tetragonal Y5HgSe4 (space group I4/m, no. 87); r2SCAN+rVV10; DOS(E_F): 0.32 per eV per atom
Pd3Pt3Al2 (space group Pmmm); DFT (r2SCAN); DOS(E_F): 0.81 per eV per atom
tetragonal LaPdAlSi2 (space group I-4m2, no. 119); DFT (r2SCAN); DOS(E_F): 0.24 per eV per atom
cubic Ni5CoSe8 (space group F-43m, no. 216); DFT (r2SCAN); DOS(E_F): 0.41 per eV per atom
BaPtZn2 (space group R-3m); DFT (r2SCAN); DOS(E_F): 0.46 per eV per atom
orthorhombic URe2; DFT (r2SCAN); DOS(E_F): 1.19 per eV per atom
monoclinic Sc6Ni2N (space group P21/c, no. 14); DFT (r2SCAN); DOS(E_F): 1.06 per eV per atom
tetragonal La4RhAg3 (space group P4/mmm, no. 123); DFT (r2SCAN); DOS(E_F): 0.86 per eV per atom
orthorhombic Zr6Fe5Co (space group Immm, no. 71); DFT (r2SCAN); DOS(E_F): 0.45 per eV per atom
tetragonal CaCoIn5 (space group P4/mmm, no. 123); DFT (r2SCAN); DOS(E_F): 0.35 per eV per atom
La6As3PS2 (space group C2/m); r2SCAN+rVV10; DOS(E_F): 0.31 per eV per atom
K3NaRh2O6 (space group C2/m); DFT (r2SCAN); DOS(E_F): 0.056 per eV per atom
LaNiBi2 (space group P4/nmm); r2SCAN+rVV10; DOS(E_F): 0.73 per eV per atom
FeGa2Al6 (space group P-62m); DFT (r2SCAN); DOS(E_F): 0.23 per eV per atom
URhAl (space group P-62m); DFT (r2SCAN); DOS(E_F): 0.77 per eV per atom
tetragonal MgPd14Sn (space group P4/mmm, no. 123); DFT (r2SCAN); DOS(E_F): 1.05 per eV per atom
monoclinic Pd8PtAl2 (space group C2/m, no. 12); DFT (r2SCAN); DOS(E_F): 0.58 per eV per atom
hexagonal TiVZn6 (space group P-6m2, no. 187); DFT (r2SCAN); DOS(E_F): 0.48 per eV per atom
orthorhombic CsYbGeTe3 (space group Cmcm, no. 63); r2SCAN+rVV10; DOS(E_F): 0.79 per eV per atom
tetragonal YRu4P3 (space group P4/mmm, no. 123); DFT (r2SCAN); DOS(E_F): 0.53 per eV per atom
tetragonal TiPt7Ge2 (space group I4/mmm, no. 139); DFT (r2SCAN); DOS(E_F): 0.32 per eV per atom
cubic Cu4Se3 (space group Fd-3m, no. 227); DFT (r2SCAN); DOS(E_F): 0.21 per eV per atom
orthorhombic Ti2Pd3Pt (space group Cmmm, no. 65); DFT (r2SCAN); DOS(E_F): 0.48 per eV per atom
hexagonal GdCdGa (space group P-62m, no. 189); DFT (r2SCAN); DOS(E_F): 0.12 per eV per atom
rhombohedral La4AgGa2 (space group R-3m, no. 166); DFT (r2SCAN); DOS(E_F): 1.00 per eV per atom
MgPd4Au3 (space group I4/mmm); DFT (r2SCAN); DOS(E_F): 0.35 per eV per atom
ScIr2Al2 (space group P4/mbm); DFT (r2SCAN); DOS(E_F): 0.44 per eV per atom
cubic CaLaPt4 (space group F-43m, no. 216); DFT (r2SCAN); DOS(E_F): 0.78 per eV per atom
orthorhombic BaMnAl4 (space group Pmma, no. 51); DFT (r2SCAN); DOS(E_F): 0.29 per eV per atom
orthorhombic BaSn2Bi3 (space group Pmmn, no. 59); r2SCAN+rVV10; DOS(E_F): 0.34 per eV per atom
orthorhombic Y2Pt3In5 (space group Cmc21, no. 36); DFT (r2SCAN); DOS(E_F): 0.49 per eV per atom
HfZrPt4Zn2 (space group P4/mmm); DFT (r2SCAN); DOS(E_F): 0.12 per eV per atom